Cs2BiPb3 (R-3m) was studied in SevenNet-l3i5 (machine-learned potential), where its cell volume (hexagonal axes) equals 716.3 Å³ and its number of formula units Z equals 3.
Within DFT-r2SCAN, intermetallic Ba₆MgIn (I4/mmm) is found to have a volume of the unit cell of 861.8 Å³, a number of atoms in the cell of 16 and a volume per atom of 53.86 Å³.